compound  space group  functional  unit cell volume (hexagonal axes) [Å³]  number of atoms in the cell
Pb$_7$Mn$_2$O$_{11}$  R3, #146  r2SCAN+U  1288  60